Calculated properties

r2SCAN gives the (100) facet of grossite (monocalcium dialuminate) (outermost layer half a layer of CaO, subsurface AlO2, from the bulk band edges) a surface EA of 1.45 eV.